The 193Ir Mössbauer parameters of cubic Lu$_{4}$Ir$_{7}$Ge$_{6}$ [Im$\bar{3}$m] was studied in r2SCAN, where its average isomer shift relative to Ir metal equals -0.25 mm/s.
rhombohedral CdInPSe [R3m] was studied in r2SCAN, where its bulk modulus equals 59 GPa.
Antisite In on the Ag sublattice (In$_{\mathrm{Ag}}$) in chalcopyrite AgInTe$_{2}$ (in the growth that favours it most) was studied in r²SCAN+rVV10 with HSE06 band edges (remark: further charges may be stable), where its ΔE$_{f}$(q = +2) with the Fermi energy at the VBM equals -0.38 eV and its ΔE$_{f}$(q = 0) with the Fermi energy at the VBM equals 1.23 eV.
hexagonal Zr$_{3}$Pt$_{2}$AuZn$_{3}$ [P$\bar{6}$2m] was studied in r2SCAN, where its Zr 4d contribution to N(E$_{F}$) in states per eV per Zr atom equals 1.00, its Pt 5d contribution to N(E$_{F}$) in states per eV per Pt atom equals 0.18, its Au 5d contribution to N(E$_{F}$) in states per eV per Au atom equals 0.072 and its Zn 3d contribution to N(E$_{F}$) in states per eV per Zn atom equals 0.009.
Within r²SCAN+U, monoclinic GeVO$_{2}$ [C2/m] is found to have a Ge 4s contribution to N(E$_{F}$) in states per eV per Ge atom of 0.089, a Ge 4p contribution to N(E$_{F}$) in states per eV per Ge atom of 0.21, a V 3d contribution to N(E$_{F}$) in states per eV per V atom of 0.12 and an O 2p contribution to N(E$_{F}$) in states per eV per O atom of 0.041.
Within r2SCAN, tetragonal Sc$_{2}$CoIn$_{8}$ [P4/mmm] is found to have a G of 33.7 GPa, an elastic modulus (E) of 87.8 GPa, a Poisson coefficient of 0.30, a density of 7.48 g cm⁻³, a B of 74.0 GPa and a universal anisotropy of 0.15.
orthorhombic TaPtTe$_{5}$ [Cmcm] was studied in r²SCAN+SOC (remark: The undoped crystal's own electrons and holes change the coefficient by 10 μV/K or more up to 10²¹ per cm³ at 300 K, up to 10²¹ at 600 K and up to 10²¹ at 900 K, and the second set's often at heavier doping and lower temperature too. Those values, of which some even have their sign reversed, hang on the overlap, and on giving electrons and holes the same relaxation time. r2SCAN can close a real gap), where its undoped conductivity σ along lattice vector a divided by scattering time τ at 300 K equals 290 ×10¹⁸ per Ω m s, its undoped conductivity σ along lattice vector a divided by scattering time τ at 600 K equals 280 ×10¹⁸ per Ω m s, its undoped conductivity σ along lattice vector a divided by scattering time τ at 900 K equals 270 ×10¹⁸ per Ω m s, its relaxation-time-normalized electrical conductivity of the undoped crystal parallel to the b axis at 300 K equals 14 ×10¹⁸ per Ω m s, its relaxation-time-normalized electrical conductivity of the undoped crystal parallel to the b axis at 600 K equals 15 ×10¹⁸ per Ω m s and its relaxation-time-normalized electrical conductivity of the undoped crystal parallel to the b axis at 900 K equals 15 ×10¹⁸ per Ω m s.
A N vacancy defect (v$_{\mathrm{N}}$) in orthorhombic SrSi$_{6}$N$_{8}$ [Imm2] (site 4c at 0.21 0 0.56) was studied in r²SCAN with HSE06 band edges (remark: further charges may be stable), where its zero-phonon line for hole capture in charge state 0 equals 3.42 eV, its reorganisation energy λ for hole capture by a centre of charge 0 equals 0.77 eV, its avg. phonon energy (h⁺ capture at q = 0) equals 82 meV, its S (Huang–Rhys, lower bound) for h⁺ capture at q = 0 equals 9.5, its classical barrier ΔE$_{b}$ for non-radiative hole capture in the 0 charge state equals 2.28 eV and its peak photon energy emitted if hole capture by the 0 charge state is radiative equals 2.65 eV.